FeIrNi4 (space group Cmmm) by r2SCAN meta-GGA -> mean Bader effective charge QB of Fe 0.70 e, mean Bader effective charge QB of Ni 0.01 e, mean Bader effective charge QB of Ir -0.75 e
Au5Sr (space group F-43m) by r2SCAN+SOC (remark: doubtful) -> DOS within ~0.2 eV of EF 0.355 states/eV per atom
La3Ni2Pt13 (space group P6/mmm) by r2SCAN meta-GGA -> saturation magnetisation μ_0M_s 0.026 T, spin polarisation at the Fermi level -13 %
AlGaSe2Te (space group Cm) by HSE06+D3(BJ) -> cell volume per atom 23.8 A^3/atom
Sc2Pd3Au4 (space group C2/m), (100) surface, 8.6 Å film by BLYP (remark: doubtful: it includes the strain energy of another functional's geometry) -> surface energy 1.22 J/m²
HfSb2Sc (space group R-3m) by r2SCAN meta-GGA -> reflectivity at 450 nm 41 %, reflectivity at 550 nm 41 %, reflectivity at 633 nm 41 %, reflectivity at 650 nm 41 %
HfS (space group I41md) by r2SCAN meta-GGA -> lowest zone-center optical phonon frequency (negative if imaginary) 124.2 cm⁻¹
As2GeSe4 (space group R-3m) by r2SCAN+rVV10 -> E_exf 20.1 meV Å⁻², energy of exfoliation 36 meV per atom, monolayer ionization energy 5.30 eV, single-layer electron affinity 4.48 eV
Li3NbO4 (space group P2/c), C on the O site (C_O), site 4g at 0.27 0.39 0.5 by r2SCAN with HSE06 band edges (remark: further charges may be stable) -> full width at half maximum of the emission band at room temperature for hole capture at charge -2 0.68 eV
AlIn3Sb4 (space group I-42m), n-type conduction by HSE06 + spin-orbit coupling -> Seebeck coefficient at room temperature and a carrier concentration of 1e+18 cm⁻³ -125 μV/K, Seebeck coefficient at room temperature and a carrier concentration of 1e+19 cm⁻³ -46 μV/K, Seebeck coefficient at room temperature and a carrier concentration of 1e+20 cm⁻³ -64 μV/K
C7H8KNO3 (space group P21/c) by r2SCAN + spin-orbit coupling -> band gap Eg including spin-orbit coupling (r2SCAN) 3.44 eV
Al7La3Ni2 (space group R-3m) by r2SCAN meta-GGA (remark: metallic, and in good metals electrons carry most of the heat) -> Pugh's ratio B/G 1.57, longitudinal speed of sound 5.50 km/s, shear wave velocity 3.23 km/s, average sound speed v_avg 3.58 km/s, Debye temperature TD 396 K, minimal lattice thermal conductivity (k_min) 0.92 W/(m K)